| Crystal | Symmetry | Functional | Tl 6s orbital occupancy per atom | Thallium 6s band centre (filled states only, valence band top at zero) [eV] | Tl 6p orbital occupancy per atom | In 5s orbital occupancy per atom | Indium 5s band centre (filled states only, valence band top at zero) [eV] | In 5p orbital occupancy per atom |
|---|---|---|---|---|---|---|---|---|
| TlIn2SnBr5 | Cmc21 | r²SCAN+rVV10 | 1.9 | -4.46 | 0.8 | 1.9 | -2.63 | 0.8 |